{"formula": "amorphous Al37In35Sn28 oxide", "xc": "r²SCAN with HSE06's shift", "remark": "a learned potential made the glass", "refractive index n at λ = 633 nm": 1.954}
{"formula": "amorphous tin zinc magnesium oxide (Zn/(Sn+Zn+Mg) = 0.29, Mg/(Sn+Zn+Mg) = 0.11)", "xc": "r²SCAN with HSE06's shift", "remark": "a learned potential made the glass", "refractive index n at λ = 633 nm": 2.020}
{"formula": "amorphous tin indium hafnium oxide (In/(Sn+In+Hf) = 0.36, Hf/(Sn+In+Hf) = 0.26)", "xc": "r²SCAN with HSE06's shift", "remark": "a learned potential made the glass", "refractive index n at λ = 633 nm": 2.068}
{"formula": "amorphous Si59C41 at 2.449 g/cm³", "xc": "r²SCAN with HSE06's shift", "remark": "a learned potential made the glass; this method failed a lab check: refractive index", "refractive index n at λ = 633 nm": 3.334}
{"formula": "amorphous indium gallium zinc tin oxide (Ga/(In+Ga+Zn+Sn) = 0.3, Zn/(In+Ga+Zn+Sn) = 0.19, Sn/(In+Ga+Zn+Sn) = 0.12)", "xc": "r²SCAN with HSE06's shift", "remark": "a learned potential made the glass", "refractive index n at λ = 633 nm": 2.049}
{"formula": "amorphous zinc gallium tin oxide (Ga/(Zn+Ga+Sn) = 0.19, Sn/(Zn+Ga+Sn) = 0.1)", "xc": "r²SCAN with HSE06's shift", "remark": "a learned potential made the glass", "refractive index n at λ = 633 nm": 2.016}
{"formula": "a-B-C-N (33 at.% C and 13 at.% N, balance B, density 2.160 g/cm³)", "xc": "r²SCAN with HSE06's shift", "remark": "a learned potential made the glass; this method failed a lab check: refractive index", "refractive index n at λ = 633 nm": 2.873}
{"formula": "amorphous indium zinc zirconium oxide (Zn/(In+Zn+Zr) = 0.37, Zr/(In+Zn+Zr) = 0.23)", "xc": "r²SCAN with HSE06's shift", "remark": "a learned potential made the glass", "refractive index n at λ = 633 nm": 2.094}